IrPS (Pca21, #29) was studied in r2SCAN shifted to the HSE06 gap, where its refractive index in the long-wavelength limit equals 3.43, its electronic dielectric constant equals 11.8, its index of refraction at 589 nm equals 3.72, its zero-frequency electronic birefringence Δn(0) equals 0.015, its birefringence value (Δn) at λ = 589 nm equals 0.027 and its Abbe no. equals 11.
Within r2SCAN+rVV10 shifted to the HSE06 gap, KCaDyCl6 (P-31c) is found to have a refractive index in the long-wavelength limit of 1.64, an electronic dielectric constant of 2.69, an index of refraction at 589 nm of 1.66, a zero-frequency electronic birefringence Δn(0) of 0.016, a birefringence value (Δn) at λ = 589 nm of 0.017 and an Abbe no. of 44.
Ba2PmUO6 (Fm-3m, #225) was studied in r2SCAN+U shifted to the HSE06 gap (remark: 4f levels left out), where its refractive index in the long-wavelength limit equals 1.98, its electronic dielectric constant equals 3.90, its index of refraction at 589 nm equals 2.01, its Abbe no. equals 36, its threshold energy for direct absorption of 1 per micrometer equals 5.45 eV and its calculated E_onset − Eg equals 1.47 eV.
Within r2SCAN+rVV10 shifted to the HSE06 gap, ordered CsPbI0.5Cl2.5 (Amm2, #38) is found to have a refractive index in the long-wavelength limit of 1.97, an electronic dielectric constant of 3.89, an index of refraction at 589 nm of 2.09, a zero-frequency electronic birefringence Δn(0) of 0.153, a birefringence value (Δn) at λ = 589 nm of 0.234 and a threshold energy for direct absorption of 1 per micrometer of 2.80 eV.